Computed values

1. GaSb, doped with 10^20.25 cm⁻³ Zn, grown at 700 °C with anion share 0.58 and 10^−1 bar of hydrogen, annealed at 450 °C: HSE (33% exact exchange) defect energies in mass action common logarithm of the number of holes per cubic centimeter 20.25, solid solubility as log10(atoms/cm³) 20.54, dopant chemical potential relative to saturation -0.204 eV